Simulation summary

Crystal & Symmetry & Case & Method & Remark & Result \\
\hline
Zn3(VO)2(PO4)4 & Fmm2 & - & r²SCAN & - & calculated density 3.39 g/cm^3 \\
rubidium mercury fluoride (RbHg2F5) & Cmcm & - & r²SCAN & - & formation energy -1.93 eV/atom \\
GeS2 (germanium disulfide) & P42/nmc & calculated at 600 K & r²SCAN+rVV10 & - & κ_lat 12 W/mK; κ_L (isotopically pure) 12 W/mK; lattice thermal conductivity at a grain size of 100 nm 9.0 W/mK; lattice thermal diffusivity 6.5 mm²/s; constant-volume volumetric heat capacity ρc_v 1.81 MJ/(m³ K); anharmonic phonon line width in % of frequency (heat-capacity-weighted average) 1.8 \\
CaMn2O5 & Pmmn & - & GGA-PBEsol & - & mean atomic volume 10.3 Å^3/atom \\
Mg2Y2LuIn intermetallic & P-3m1 & +0.75% (0001) biaxial strain & rev-vdW-DF2 & - & mean density of states in a window of roughly ±0.2 eV centred on E_F 0.841 states/eV per atom \\
barium silver indium phosphide (BaAgInP2) & C2/m & neutral v_{In} defect, 30-atom supercell, referenced to the pure elements & SCAN+rVV10 & doubtful: it includes the strain energy of another functional's geometry & formation energy E_f 2.27 eV \\
barium manganese sulfide (Ba3Mn2S7) & I4/mmm & - & r²SCAN & - & magnetization 0.25 T; spin polarization ratio at the Fermi level 48 % \\
SiAs2O7 & P63/m & - & r²SCAN & - & formation energy -1.73 eV/atom \\
UIrGa intermetallic & P-62m & - & r²SCAN & - & maximum integrated spin magnetization within an atomic sphere 1.91 μB \\
YFe2SiP & I4mm & - & r²SCAN & - & number of 4d electrons per yttrium atom in filled states 2.3; barycentre of the filled part of the Y 4d band referenced to the Fermi energy -3.22 eV; number of 3d electrons per iron atom in filled states 6.9; barycentre of the filled part of the Fe 3d band referenced to the Fermi energy -2.50 eV; number of 3p electrons per silicon atom in filled states 3.1; barycentre of the filled part of the Si 3p band referenced to the Fermi energy -3.85 eV \\
glassy Zr0.47Al0.31Hf0.11Y0.11O0.804N0.658 & - & - & r²SCAN+rVV10 & a learned potential made the glass; this method failed its lab check; its conductivities tend to be low & Allen–Feldman thermal conductivity κ_AF at T = 600 K 1.10 W/mK \\
Dy2O2Te(101) on top of TiO2(110) [P42/mnm] & - & - & r²SCAN+rVV10 & - & separation work 1.00 J m⁻²; shortest nearest-neighbour distance across the interface 2.28 Å; interface dipole (ID) -1.70 eV \\